Computed values

YAgTe2 (space group P-421m) by r2SCAN's bands fitted to HSE06's (with spin-orbit coupling) → band-gap energy of the bands employed, from HSE06 with spin-orbit coupling (SOC) 1.38 eV
Ra2SiSb4 (space group I-42d), temperature: 300, bands: hse06, carriers: electrons, doping: 19 by r2SCAN's bands fitted to HSE06's (with spin-orbit coupling) → band-gap energy of the bands employed, from HSE06 with spin-orbit coupling (SOC) 0.67 eV